K2PdC2 (P-3m1), holes / HSE06 + SOC / peak thermoelectric power factor per relaxation time at room temperature 57 ×10¹⁰ W/(m K² s) / peak thermoelectric power factor per relaxation time at 600 K 110 ×10¹⁰ W/(m K² s) / peak thermoelectric power factor per relaxation time at 900 K 140 ×10¹⁰ W/(m K² s)
tetragonal BeCN2 (I-4m2), p-type transport / r2SCAN + SOC / peak thermoelectric power factor per relaxation time at room temperature 19 ×10¹⁰ W/(m K² s) / peak thermoelectric power factor per relaxation time at 600 K 49 ×10¹⁰ W/(m K² s) / peak thermoelectric power factor per relaxation time at 900 K 82 ×10¹⁰ W/(m K² s)
tetragonal BiCa2Sr2SbO (I4mm), p-type transport / HSE06 + SOC / peak thermoelectric power factor per relaxation time at room temperature 4.4 ×10¹⁰ W/(m K² s) / peak thermoelectric power factor per relaxation time at 600 K 11 ×10¹⁰ W/(m K² s) / peak thermoelectric power factor per relaxation time at 900 K 19 ×10¹⁰ W/(m K² s)
monoclinic CdBiO2Cl (P2_1/m), p-type transport / HSE06 + SOC / peak thermoelectric power factor per relaxation time at room temperature 8.4 ×10¹⁰ W/(m K² s) / peak thermoelectric power factor per relaxation time at 600 K 16 ×10¹⁰ W/(m K² s) / peak thermoelectric power factor per relaxation time at 900 K 24 ×10¹⁰ W/(m K² s)
tetragonal BiAlPd2Hf2 (I-42d), free carriers (electrons) / r2SCAN + SOC (remark: The undoped crystal's own electrons and holes change the coefficient by 10 μV/K or more up to 10¹⁹ per cm³ at 600 K and up to 10²⁰ at 900 K, and the second set's often at heavier doping and lower temperature too. Those values hang on the gap, and on giving electrons and holes the same relaxation time. HSE06 gives these bands a gap of 0.56 eV) / peak thermoelectric power factor per relaxation time at room temperature 10 ×10¹⁰ W/(m K² s) / peak thermoelectric power factor per relaxation time at 600 K 28 ×10¹⁰ W/(m K² s) / peak thermoelectric power factor per relaxation time at 900 K 52 ×10¹⁰ W/(m K² s)
monoclinic Sc2GeO5 (C2/c), p-type transport / HSE06 + SOC / peak thermoelectric power factor per relaxation time at room temperature 10 ×10¹⁰ W/(m K² s) / peak thermoelectric power factor per relaxation time at 600 K 9.2 ×10¹⁰ W/(m K² s)
rhombohedral Ti7Ca2O16 (R-3), p-type transport / r2SCAN + SOC / peak thermoelectric power factor per relaxation time at room temperature 8.4 ×10¹⁰ W/(m K² s) / peak thermoelectric power factor per relaxation time at 600 K 23 ×10¹⁰ W/(m K² s) / peak thermoelectric power factor per relaxation time at 900 K 29 ×10¹⁰ W/(m K² s)
monoclinic gallium(III) sulfide, free carriers (electrons) / r2SCAN + SOC / maximum PF/τ at room temperature with a Seebeck coefficient of at least 100 μV/K in magnitude 2.2 ×10¹⁰ W/(m K² s) / maximum PF/τ at 600 K with a Seebeck coefficient of at least 100 μV/K in magnitude 6.2 ×10¹⁰ W/(m K² s)
orthorhombic cesium tetrafluoroborate (CsBF4) (Pnma), free carriers (electrons) / r2SCAN + SOC / peak thermoelectric power factor per relaxation time at room temperature 3.1 ×10¹⁰ W/(m K² s) / peak thermoelectric power factor per relaxation time at 600 K 8.6 ×10¹⁰ W/(m K² s) / peak thermoelectric power factor per relaxation time at 900 K 16 ×10¹⁰ W/(m K² s)
Ba2Ca2P2O (I4/mmm), holes / HSE06 + SOC / peak thermoelectric power factor per relaxation time at room temperature 6.1 ×10¹⁰ W/(m K² s)
rhombohedral AuBa2N (R-3m), free carriers (electrons) / HSE06 + SOC / peak thermoelectric power factor per relaxation time at room temperature 7.8 ×10¹⁰ W/(m K² s) / peak thermoelectric power factor per relaxation time at 600 K 22 ×10¹⁰ W/(m K² s) / peak thermoelectric power factor per relaxation time at 900 K 42 ×10¹⁰ W/(m K² s)
trigonal Bi2CaSr2 (P-3m1), p-type transport / r2SCAN + SOC (remark: The undoped crystal's own electrons and holes change the coefficient by 10 μV/K or more up to 10¹⁸ per cm³ at 600 K and up to 10¹⁹ at 900 K, and the second set's often at heavier doping and lower temperature too. Those values hang on the gap, and on giving electrons and holes the same relaxation time. r2SCAN usually makes a gap too narrow. HSE06 gives these bands a gap of 0.32 eV) / peak thermoelectric power factor per relaxation time at room temperature 4.5 ×10¹⁰ W/(m K² s) / peak thermoelectric power factor per relaxation time at 600 K 12 ×10¹⁰ W/(m K² s) / peak thermoelectric power factor per relaxation time at 900 K 19 ×10¹⁰ W/(m K² s)
triclinic BaSiTe3 (P-1), p-type transport / HSE06 + SOC / maximum PF/τ at room temperature with a Seebeck coefficient of at least 100 μV/K in magnitude 8.7 ×10¹⁰ W/(m K² s)
NiAs-type magnesium selenide, p-type transport / r2SCAN + SOC / peak thermoelectric power factor per relaxation time at room temperature 8.6 ×10¹⁰ W/(m K² s) / peak thermoelectric power factor per relaxation time at 600 K 25 ×10¹⁰ W/(m K² s) / peak thermoelectric power factor per relaxation time at 900 K 49 ×10¹⁰ W/(m K² s)
ottemannite tin sesquisulfide (Pnma), p-type transport / r2SCAN + SOC (remark: The undoped crystal's own electrons and holes change the coefficient by 10 μV/K or more up to 10¹⁹ per cm³ at 900 K, and the second set's often at heavier doping and lower temperature too. Those values hang on the gap, and on giving electrons and holes the same relaxation time. r2SCAN usually makes a gap too narrow. HSE06 gives these bands a gap of 1.23 eV) / peak thermoelectric power factor per relaxation time at room temperature 8.0 ×10¹⁰ W/(m K² s) / peak thermoelectric power factor per relaxation time at 600 K 17 ×10¹⁰ W/(m K² s) / peak thermoelectric power factor per relaxation time at 900 K 25 ×10¹⁰ W/(m K² s)
orthorhombic cesium tetrachloroaluminate (CsAlCl4) (Pnma), free carriers (electrons) / HSE06 + SOC / peak thermoelectric power factor per relaxation time at room temperature 2.7 ×10¹⁰ W/(m K² s) / peak thermoelectric power factor per relaxation time at 600 K 7.4 ×10¹⁰ W/(m K² s) / peak thermoelectric power factor per relaxation time at 900 K 13 ×10¹⁰ W/(m K² s)
monoclinic Sn4TeSe2S (P2/m), free carriers (electrons) / HSE06 + SOC / peak thermoelectric power factor per relaxation time at room temperature 5.9 ×10¹⁰ W/(m K² s) / peak thermoelectric power factor per relaxation time at 600 K 24 ×10¹⁰ W/(m K² s) / peak thermoelectric power factor per relaxation time at 900 K 53 ×10¹⁰ W/(m K² s)
monoclinic C2H6N4NaO4P (C2/c), free carriers (electrons) / HSE06 + SOC / peak thermoelectric power factor per relaxation time at room temperature 6.6 ×10¹⁰ W/(m K² s) / peak thermoelectric power factor per relaxation time at 600 K 14 ×10¹⁰ W/(m K² s) / peak thermoelectric power factor per relaxation time at 900 K 19 ×10¹⁰ W/(m K² s)
monoclinic In6Se7 (P2_1/m), free carriers (electrons) / r2SCAN + SOC (remark: The undoped crystal's own electrons and holes change the coefficient by 10 μV/K or more up to 10¹⁸ per cm³ at 300 K, up to 10¹⁹ at 600 K and up to 10²⁰ at 900 K, and the second set's often at heavier doping and lower temperature too. Those values hang on the gap, and on giving electrons and holes the same relaxation time. r2SCAN usually makes a gap too narrow. HSE06 gives these bands a gap of 0.30 eV) / peak thermoelectric power factor per relaxation time at room temperature 5.3 ×10¹⁰ W/(m K² s) / peak thermoelectric power factor per relaxation time at 600 K 16 ×10¹⁰ W/(m K² s) / peak thermoelectric power factor per relaxation time at 900 K 27 ×10¹⁰ W/(m K² s)
orthorhombic AgLaO3 (Pbcm), p-type transport / r2SCAN + SOC (remark: The undoped crystal's own electrons and holes change the coefficient by 10 μV/K or more up to 10¹⁸ per cm³ at 900 K, and the second set's often at heavier doping and lower temperature too. Those values hang on the gap, and on giving electrons and holes the same relaxation time. r2SCAN usually makes a gap too narrow) / peak thermoelectric power factor per relaxation time at room temperature 13 ×10¹⁰ W/(m K² s) / peak thermoelectric power factor per relaxation time at 600 K 24 ×10¹⁰ W/(m K² s) / peak thermoelectric power factor per relaxation time at 900 K 27 ×10¹⁰ W/(m K² s)
tetragonal AlGaCu2S4 (I-4), free carriers (electrons) / HSE06 + SOC / peak thermoelectric power factor per relaxation time at room temperature 1.9 ×10¹⁰ W/(m K² s) / peak thermoelectric power factor per relaxation time at 600 K 9.0 ×10¹⁰ W/(m K² s) / peak thermoelectric power factor per relaxation time at 900 K 24 ×10¹⁰ W/(m K² s)
orthorhombic InMgYS4 (Imma), free carriers (electrons) / HSE06 + SOC / peak thermoelectric power factor per relaxation time at room temperature 1.9 ×10¹⁰ W/(m K² s) / peak thermoelectric power factor per relaxation time at 600 K 5.1 ×10¹⁰ W/(m K² s) / peak thermoelectric power factor per relaxation time at 900 K 9.2 ×10¹⁰ W/(m K² s)
SrGeO4H2 (I-42d), holes / r2SCAN + SOC (remark: The holes are so heavy that they may hop rather than move in bands, which the calculation assumes) / peak thermoelectric power factor per relaxation time at room temperature 15 ×10¹⁰ W/(m K² s) / peak thermoelectric power factor per relaxation time at 600 K 14 ×10¹⁰ W/(m K² s) / peak thermoelectric power factor per relaxation time at 900 K 12 ×10¹⁰ W/(m K² s)
orthorhombic CaSr2As2 (Ibam), p-type transport / HSE06 + SOC / maximum PF/τ at room temperature with a Seebeck coefficient of at least 100 μV/K in magnitude 6.0 ×10¹⁰ W/(m K² s)